Simulation summary

Calculations on MgNi3F8 (space group R-3m) with r2SCAN+U+rVV10 yield a magnetisation of 0.52 T.
Calculations on SrFePoO6 (space group C2) with r2SCAN+U yield a magnetisation of 0.36 T.
With r²SCAN, we obtain for Gd2W3O12 (space group C2/c) a magnetisation of 0.69 T.
With r2SCAN+U, we obtain for cubic VMnRb₂F₆ (space group Fm3̄m) a magnetisation of 0.16 T.